DFT results

| Compound | Symmetry | Functional | Result |
|---|---|---|---|
| Ag2P3O9 | P63/mcm | r²SCAN | E above hull 3 meV/atom; atomization energy per atom 4.73 eV atom⁻¹; electronic DOS g(EF) 0.21 per eV per atom; bare Sommerfeld coefficient 7.0 mJ/(mol K²); calculated density 4.07 g/cm^3 |
| Ba5SrAu3 | P2/m | r²SCAN | E above hull 0.0 meV/atom; atomization energy per atom 3.04 eV atom⁻¹; electronic DOS g(EF) 0.76 per eV per atom; bare Sommerfeld coefficient 16.20 mJ/(mol K²); calculated density 5.25 g/cm^3; E_form (SOC) -0.566 eV atom⁻¹ |